With r2SCAN+rVV10, we obtain for the point defect V_{Cl} (q = 0) in As4 Ba8 Br3 Cl1 (R-3m) (Cl-rich) a ΔEf of 4.86 eV. Calculations on Dy2 Ge1 O6 Pd1 (C2/c) with r²SCAN (remark: 4f levels left out) yield a computed min. direct gap of 2.37 eV.